We ran r2SCAN on I4InK2Na (P2/m, #10) and found that its lowest q = 0 optical phonon frequency ν_opt (minus sign if imaginary) is 28.03 cm-1, its average high-frequency dielectric constant is 3.471 and its static refractive index n(0) averaged over directions is 1.863.

When Li3SbS4 (P-43m) is calculated with r2SCAN, the lowest q = 0 optical phonon frequency ν_opt (minus sign if imaginary) is 125.9 cm-1, the average high-frequency dielectric constant is 4.171, the static refractive index n(0) averaged over directions is 2.042 and the birefringence (ne − no) is 0.000.

When F6In2Zr (P-3m1, #164) is calculated with optB88-vdW, the lowest q = 0 optical phonon frequency ν_opt (minus sign if imaginary) is 35.62 cm-1.

We ran PET-OMAD-S (machine-learned potential) on Sn3SeTe2 (P-3m1) (+1% uniaxial strain along [0001]) and found that its lowest q = 0 optical phonon frequency ν_opt (minus sign if imaginary) is 27.48 cm-1.

We ran PET-MAD-S 1.6 (machine-learned potential) on As4Si3 (P-43m, #215) (uniaxial strain ∥ [111]: -4.5%) and found that its lowest q = 0 optical phonon frequency ν_opt (minus sign if imaginary) is 96.63 cm-1.

We ran PBEsol on SSeSnSr (Pmm2, #25) and found that its lowest q = 0 optical phonon frequency ν_opt (minus sign if imaginary) is 39.28 cm-1.

We ran HSE06+D3 on S5SeZr3 (R3, #146) ((0001) biaxial strain, ε = +1%) and found that its lowest q = 0 optical phonon frequency ν_opt (minus sign if imaginary) is 65.22 cm-1.

We ran r2SCAN+D3(BJ)-ATM on ScAl3N4 (R3m) and found that its lowest q = 0 optical phonon frequency ν_opt (minus sign if imaginary) is 95.97 cm-1, its average high-frequency dielectric constant is 4.911, its static refractive index n(0) averaged over directions is 2.216 and its birefringence (ne − no) is -0.055.